According to r2SCAN+rVV10 and r2SCAN, frolovite (Ca[B(OH)₄]₂) has a conduction-band Fröhlich electron–phonon coupling constant of 2.52, an electron polaron binding energy of 195 meV, an electron polaron effective mass of 0.89 m_0, a Fröhlich polaron coupling constant for holes of 7.74 and an effective LO phonon energy ħω_LO of 75 meV.

According to r2SCAN+rVV10 and r2SCAN, Na₂H₂P₂O₆·6H₂O (C2/c, No. 15) has a conduction-band Fröhlich electron–phonon coupling constant of 3.11, an electron polaron binding energy of 230 meV, an electron polaron effective mass of 1.6 m_0 and an effective LO phonon energy ħω_LO of 72 meV.

According to r2SCAN+rVV10 and r2SCAN, BiSbTe₂S (R3m, No. 160) has a conduction-band Fröhlich electron–phonon coupling constant of 0.306, an electron polaron binding energy of 6.3 meV, an electron polaron effective mass of 0.11 m_0, a Fröhlich polaron coupling constant for holes of 0.407, a binding energy of the hole polaron of 8.4 meV and an effective mass of the hole polaron of 0.21 m_0.

According to r2SCAN+rVV10 and r2SCAN, ZnTe (F-43m) has a conduction-band Fröhlich electron–phonon coupling constant of 0.237, an electron polaron binding energy of 6.1 meV, an electron polaron effective mass of 0.12 m_0, a Fröhlich polaron coupling constant for holes of 0.494, a binding energy of the hole polaron of 13 meV and an effective mass of the hole polaron of 0.57 m_0.

At the r2SCAN+rVV10 and r2SCAN level, TeSe₅ (C2, No. 5) shows a conduction-band Fröhlich electron–phonon coupling constant of 0.162, an electron polaron binding energy of 2.5 meV, an electron polaron effective mass of 0.18 m_0 and an effective LO phonon energy ħω_LO of 15 meV.

According to r2SCAN meta-GGA, chalcopyrite BeSnP₂ has a conduction-band Fröhlich electron–phonon coupling constant of 0.211, an electron polaron binding energy of 8.7 meV, an electron polaron effective mass of 0.37 m_0, a Fröhlich polaron coupling constant for holes of 0.192, a binding energy of the hole polaron of 8.1 meV and an effective mass of the hole polaron of 0.33 m_0.

According to r2SCAN meta-GGA, TaRhSn (F4̄3m, No. 216) has a conduction-band Fröhlich electron–phonon coupling constant of 0.201, an electron polaron binding energy of 6.2 meV, an electron polaron effective mass of 0.29 m_0, a Fröhlich polaron coupling constant for holes of 0.377, a binding energy of the hole polaron of 12 meV and an effective mass of the hole polaron of 1.2 m_0.

According to r2SCAN meta-GGA, GaAl₃O₆ (P1̄, No. 2) has a conduction-band Fröhlich electron–phonon coupling constant of 1.57, an electron polaron binding energy of 146 meV, an electron polaron effective mass of 0.51 m_0, a Fröhlich polaron coupling constant for holes of 4.92, a binding energy of the hole polaron of 485 meV and an effective LO phonon energy ħω_LO of 91 meV.

According to r2SCAN meta-GGA, BaAg₂MgV₂O₈ (P3̄, No. 147) has a conduction-band Fröhlich electron–phonon coupling constant of 8.05, a Fröhlich polaron coupling constant for holes of 7.08 and an effective LO phonon energy ħω_LO of 35 meV.

At the r2SCAN+rVV10 and r2SCAN level, BaAg₂SiSe₃S (P1, No. 1) shows a conduction-band Fröhlich electron–phonon coupling constant of 0.967, an electron polaron binding energy of 19 meV, an electron polaron effective mass of 0.28 m_0, a Fröhlich polaron coupling constant for holes of 1.23, a binding energy of the hole polaron of 24 meV and an effective mass of the hole polaron of 0.48 m_0.

At the r2SCAN meta-GGA level, La₂O₃ (R3̄c, No. 167) shows a conduction-band Fröhlich electron–phonon coupling constant of 2.24, an electron polaron binding energy of 150 meV, an electron polaron effective mass of 1.0 m_0, a Fröhlich polaron coupling constant for holes of 3.59 and a binding energy of the hole polaron of 245 meV.

According to r2SCAN+rVV10 and r2SCAN, Ba₄Se₃S (R3̄m, No. 166) has a conduction-band Fröhlich electron–phonon coupling constant of 2.09, an electron polaron binding energy of 52 meV, an electron polaron effective mass of 0.66 m_0, a Fröhlich polaron coupling constant for holes of 2.77, a binding energy of the hole polaron of 69 meV and an effective mass of the hole polaron of 1.5 m_0.

At the r2SCAN meta-GGA level, TlBF4 (Pnma) shows a conduction-band Fröhlich electron–phonon coupling constant of 7.64, a Fröhlich polaron coupling constant for holes of 17.2 and an effective LO phonon energy ħω_LO of 24 meV.

According to r2SCAN meta-GGA, Ca₂MgWN₄ (Pmn2₁, No. 31) has a conduction-band Fröhlich electron–phonon coupling constant of 1.91, an electron polaron binding energy of 134 meV, an electron polaron effective mass of 2.0 m_0, a Fröhlich polaron coupling constant for holes of 2.66, a binding energy of the hole polaron of 189 meV and an effective mass of the hole polaron of 4.7 m_0.

According to r2SCAN+rVV10 and r2SCAN, SrAl₂Se₂S₂ (Cccm, No. 66) has a conduction-band Fröhlich electron–phonon coupling constant of 1.96, an electron polaron binding energy of 63 meV, a Fröhlich polaron coupling constant for holes of 2.05, a binding energy of the hole polaron of 67 meV, an effective mass of the hole polaron of 1.3 m_0 and an effective LO phonon energy ħω_LO of 31 meV.

At the r2SCAN meta-GGA level, CdV₂O₆ (C2/m, No. 12) shows a conduction-band Fröhlich electron–phonon coupling constant of 5.04, an electron polaron binding energy of 345 meV and an effective LO phonon energy ħω_LO of 65 meV.

According to r2SCAN meta-GGA, ThZr2F12 (C2/m) has a conduction-band Fröhlich electron–phonon coupling constant of 8.07 and an effective LO phonon energy ħω_LO of 59 meV.

According to r2SCAN meta-GGA, Sr₆(BP₄O₁₆)(PO₄) (I4̄c2, No. 120) has a conduction-band Fröhlich electron–phonon coupling constant of 4.44, an electron polaron binding energy of 190 meV, an electron polaron effective mass of 1.7 m_0, a Fröhlich polaron coupling constant for holes of 25.3 and an effective LO phonon energy ħω_LO of 40 meV.

At the r2SCAN meta-GGA level, Na₄SnS₄ (P4̄2₁c, No. 114) shows a conduction-band Fröhlich electron–phonon coupling constant of 1.69, an electron polaron binding energy of 55 meV, an electron polaron effective mass of 0.49 m_0, a Fröhlich polaron coupling constant for holes of 3.24, a binding energy of the hole polaron of 108 meV and an effective mass of the hole polaron of 2.7 m_0.

At the r2SCAN meta-GGA level, half-Heusler ScPtSb (F4̄3m, No. 216) shows a conduction-band Fröhlich electron–phonon coupling constant of 0.238, an electron polaron binding energy of 5.8 meV, an electron polaron effective mass of 1.2 m_0, a Fröhlich polaron coupling constant for holes of 0.135, a binding energy of the hole polaron of 3.3 meV and an effective mass of the hole polaron of 0.39 m_0.

At the r2SCAN meta-GGA level, CsNa₃Li₁₂Ge₄O₁₆ (I4/m, No. 87) shows a conduction-band Fröhlich electron–phonon coupling constant of 3.27, an electron polaron binding energy of 173 meV, an electron polaron effective mass of 1.0 m_0, a Fröhlich polaron coupling constant for holes of 8.29 and an effective LO phonon energy ħω_LO of 51 meV.

According to r2SCAN meta-GGA, In₂SnO₅ (Cmcm, No. 63) has a conduction-band Fröhlich electron–phonon coupling constant of 1.14, an electron polaron binding energy of 74 meV, an electron polaron effective mass of 0.28 m_0, a Fröhlich polaron coupling constant for holes of 3.05 and a binding energy of the hole polaron of 205 meV.

At the r2SCAN meta-GGA level, BaSeO4 (Pnma) shows a conduction-band Fröhlich electron–phonon coupling constant of 4.99, an electron polaron binding energy of 147 meV, an electron polaron effective mass of 2.2 m_0 and an effective LO phonon energy ħω_LO of 27 meV.

At the r2SCAN meta-GGA level, KNaLaTaO₅ (P4/nmm, No. 129) shows a conduction-band Fröhlich electron–phonon coupling constant of 4.05, an electron polaron binding energy of 211 meV, an electron polaron effective mass of 2.7 m_0, a Fröhlich polaron coupling constant for holes of 7.48 and an effective LO phonon energy ħω_LO of 50 meV.

At the r2SCAN+rVV10 and r2SCAN level, BeCN₂ (Cm, No. 8) shows a conduction-band Fröhlich electron–phonon coupling constant of 1.18, an electron polaron binding energy of 142 meV, an electron polaron effective mass of 1.4 m_0, a Fröhlich polaron coupling constant for holes of 1.33, a binding energy of the hole polaron of 152 meV and an effective mass of the hole polaron of 1.5 m_0.

According to r2SCAN meta-GGA, BaAgP₃O₉ (P2₁2₁2₁, No. 19) has a conduction-band Fröhlich electron–phonon coupling constant of 3.40, an electron polaron binding energy of 147 meV, an electron polaron effective mass of 1.1 m_0 and an effective LO phonon energy ħω_LO of 41 meV.

At the r2SCAN meta-GGA level, SrCuSeF (P4/nmm, No. 129) shows a conduction-band Fröhlich electron–phonon coupling constant of 1.27, an electron polaron binding energy of 39 meV, an electron polaron effective mass of 0.36 m_0 and an effective LO phonon energy ħω_LO of 30 meV.

At the r2SCAN meta-GGA level, LaCuO2 (P63/mmc) shows a conduction-band Fröhlich electron–phonon coupling constant of 2.46, an electron polaron binding energy of 114 meV, an electron polaron effective mass of 1.6 m_0 and an effective LO phonon energy ħω_LO of 45 meV.

According to r2SCAN meta-GGA, Mg2Se3O8 (C2/c) has a conduction-band Fröhlich electron–phonon coupling constant of 8.71 and an effective LO phonon energy ħω_LO of 36 meV.

At the r2SCAN+rVV10 and r2SCAN level, sulvanite-type Cu₃TaTe₄ shows a conduction-band Fröhlich electron–phonon coupling constant of 0.113, an electron polaron binding energy of 2.0 meV, an electron polaron effective mass of 0.98 m_0, a Fröhlich polaron coupling constant for holes of 0.076, a binding energy of the hole polaron of 1.4 meV and an effective mass of the hole polaron of 0.54 m_0.